Simulation summary

Calculations on P4/mmm TaRu(101) on R-3m KPrS2(10-14) with r2SCAN+rVV10 yield a minimum interfacial distance of 2.40 Å and an interface dipole Δ of 2.18 eV.